Calculated properties

When germanium ditelluride (GeTe2) [Pbcn] (shear strain of +4.5% between the [100] and [001] directions) is calculated with r²SCAN, the strain-induced change in total energy is 4.762 meV per atom and the σ_shear is 1.102 GPa. When sphalerite-type cadmium(II) telluride (shear strain of +3% between the [001] and [110] directions) is calculated with optB88-vdW, the strain-induced change in total energy is 1.712 meV per atom and the σ_shear is 0.499 GPa. When BaSrAgBi [F-43m] (under biaxial strain of -2% in the (111) plane) is calculated with AM05, the strain-induced change in total energy is 5.569 meV per atom and the mean in-plane normal stress in the tension-positive convention is -1.305 GPa. When scheelite-type hafnium(IV) silicate [I4_1/a] (under biaxial strain of +2.4% in the (110) plane) is calculated with PBEsol, the strain-induced change in total energy is 14.48 meV per atom and the mean in-plane normal stress in the tension-positive convention is 9.710 GPa. We ran r2SCAN+rVV10 on Si2H7NS [Cc] (ε_biax = +1.5% in the (001) plane, all other strains zero) and found that its strain-induced change in total energy is 0.636 meV per atom and its mean in-plane normal stress in the tension-positive convention is 0.536 GPa. We ran PET-OMat-S (machine-learned potential) on AgAl4 [R-3m] (-3.6% uniaxial strain along [1-100], other dimensions held) and found that its strain-induced change in total energy is 8.021 meV per atom and its uniaxial tensile stress (negative in compression) is -4.545 GPa. We ran r2SCAN+D4 on Be3ZnSe4 [P-43m] (ε_biax = +1.5% in the (110) plane, all other strains zero) and found that its strain-induced change in total energy is 4.771 meV per atom and its mean in-plane normal stress in the tension-positive convention is 2.683 GPa. We ran PBEsol on cubic caesium lead chloride [Pm-3m] (under biaxial strain of -1% in the (001) plane) and found that its strain-induced change in total energy is 1.689 meV per atom and its mean in-plane normal stress in the tension-positive convention is -0.692 GPa. When Ni3Au4 [I4/mmm] ([100] axis strained uniaxially by +1.2%) is calculated with EAM (force field), the strain-induced change in total energy is 0.301 meV per atom and the uniaxial tensile stress (negative in compression) is 0.518 GPa. We ran SevenNet-l3i5 (machine-learned potential) on ordered Sn0.25Ge0.75 [R-3m] ([11-20] axis strained uniaxially by +1%) and found that its strain-induced change in total energy is 0.410 meV per atom and its uniaxial tensile stress (negative in compression) is 0.518 GPa. We ran HSE06 on Mo3Te4 [R-3] (uniaxially strained by +2% along [0001], zero transverse strain) and found that its strain-induced change in total energy is 1.366 meV per atom and its uniaxial tensile stress (negative in compression) is 0.929 GPa. When In2AlBAs4 [Amm2] (under biaxial strain of +1.5% in the (001) plane) is calculated with r2SCAN+rVV10, the strain-induced change in total energy is 3.356 meV per atom and the mean in-plane normal stress in the tension-positive convention is 1.544 GPa. When Cr2GaC MAX phase [P63/mmc] (-1% biaxial strain in the (0001) plane) is calculated with PET-MAD-S 1.6 (machine-learned potential), the strain-induced change in total energy is 2.753 meV per atom and the mean in-plane normal stress in the tension-positive convention is -4.022 GPa. When CH3F2NOS [P-1] (under biaxial strain of -2% in the (100) plane) is calculated with rVV10, the strain-induced change in total energy is 0.534 meV per atom and the mean in-plane normal stress in the tension-positive convention is -0.397 GPa. When Pt3AuPd2Cu6 [I4mm] (ε_biax = +3% in the (100) plane, all other strains zero) is calculated with PET-OMat-S (machine-learned potential), the strain-induced change in total energy is 25.44 meV per atom and the mean in-plane normal stress in the tension-positive convention is 9.029 GPa. When CuPN2 [I-42d] ([001] axis strained uniaxially by +0.8%) is calculated with PET-OMat-S (machine-learned potential), the strain-induced change in total energy is 0.364 meV per atom and the uniaxial tensile stress (negative in compression) is 1.507 GPa. We ran r2SCAN+D3(BJ) on C18H16N2O4 [P-1] (ε_biax = -3% in the (100) plane, all other strains zero) and found that its strain-induced change in total energy is 2.281 meV per atom and its mean in-plane normal stress in the tension-positive convention is -1.492 GPa. When In4NSbPAs [Cm] ([010] axis strained uniaxially by -0.75%) is calculated with r²SCAN, the strain-induced change in total energy is 0.378 meV per atom and the uniaxial tensile stress (negative in compression) is -0.606 GPa. We ran PET-OMAD-S (machine-learned potential) on D0a NbNi3 ([010] axis strained uniaxially by -1%) and found that its strain-induced change in total energy is 1.114 meV per atom and its uniaxial tensile stress (negative in compression) is -2.995 GPa. We ran PBEsol on ordered AlAs0.5Sb0.5 [R3m] ([0001] axis strained uniaxially by +2%) and found that its strain-induced change in total energy is 3.380 meV per atom and its uniaxial tensile stress (negative in compression) is 2.107 GPa. When zinc blende magnesium selenide (under biaxial strain of +1.5% in the (111) plane) is calculated with PET-MAD-S 1.6 (machine-learned potential), the strain-induced change in total energy is 3.361 meV per atom and the mean in-plane normal stress in the tension-positive convention is 1.325 GPa. We ran GFN1-xTB (tight binding) on wurtzite indium monoarsenide ([0001] axis strained uniaxially by +2%) and found that its strain-induced change in total energy is 2.329 meV per atom and its uniaxial tensile stress (negative in compression) is 1.346 GPa. When 15R-zinc(II) sulfide [R3m] ([11-20] axis strained uniaxially by +1.2%) is calculated with r²SCAN, the strain-induced change in total energy is 0.833 meV per atom and the uniaxial tensile stress (negative in compression) is 1.133 GPa. When cubic palladium diselenide (shear strain of +1.8% between the [110] and [001] directions) is calculated with PBEsol+D3(BJ)-ATM, the strain-induced change in total energy is -0.099 meV per atom and the σ_shear is 0.208 GPa.